With r²SCAN+rVV10, we obtain for CsAc2CuSe6 (space group C2/m) a unit cell volume (Z = 4) of 1250 Å³.